monoclinic TaMoN (Cm)
functional: r2SCAN meta-GGA
volume of the unit cell (6 atoms): 75.91 Å³

Mg2ZnTe3 (Cmc21)
functional: r2SCAN meta-GGA
volume of the unit cell: 769.0 Å³
number of atoms in the cell: 24
volume per atom: 32.04 Å³

S phase (MgCuAl2)
functional: DFT (PBEsol)
volume of the unit cell (16 atoms): 259.1 Å³

MnVS2 (P63mc)
functional: r2SCAN meta-GGA
volume of the unit cell (Z = 2): 132.5 Å³
volume per atom: 16.56 Å³

monoclinic Sn2Si2Ge3C (Cm)
functional: PET-MAD-S 1.6 (machine-learned potential)
volume of the unit cell (Z = 2): 343.7 Å³
volume per atom: 21.48 Å³

hexagonal AlB2 (P6/mmm)
functional: DFT (PBEsol)
volume of the unit cell: 25.39 Å³
number of atoms in the cell: 3

BaMgCd (P-6m2)
functional: DFT (PBEsol)
volume of the unit cell: 95.33 Å³
number of atoms in the cell: 3
volume per atom: 31.78 Å³

tetragonal Mg2Be8Se9S (P-4m2)
functional: r2SCAN+rVV10
volume of the unit cell: 367.0 Å³
number of formula units Z: 1

rhombohedral Pb4SnTeS4 (R3m)
functional: r2SCAN+rVV10
volume of the unit cell (hexagonal axes, Z = 3): 816.6 Å³

triclinic Li16CuTi5Nb2Si8O39(O2) (P1)
functional: r2SCAN meta-GGA
volume of the unit cell (Z = 1): 754.8 Å³

cubic V2MoMn (Fm-3m)
functional: r2SCAN meta-GGA
volume of the unit cell: 208.2 Å³
number of atoms in the cell: 16
volume per atom: 13.01 Å³

orthorhombic Ba2SnO4 (Pbam)
functional: DFT (PBEsol)
volume of the unit cell: 231.9 Å³
number of formula units Z: 2

tetragonal CoCuAg2 (P4/mmm)
functional: SevenNet-l3i5 (machine-learned potential)
volume of the unit cell (4 atoms): 59.76 Å³

orthorhombic HfSnZr2O6S2 (Fmm2)
functional: r2SCAN meta-GGA
volume of the unit cell (Z = 4): 710.4 Å³

orthorhombic LaYIn4 (Amm2)
functional: r2SCAN meta-GGA
volume of the unit cell: 327.1 Å³
number of atoms in the cell: 12
volume per atom: 27.26 Å³

tetragonal Cr2RhPt (P4/mmm)
functional: DFT (PBE)
volume of the unit cell: 54.96 Å³
number of formula units Z: 1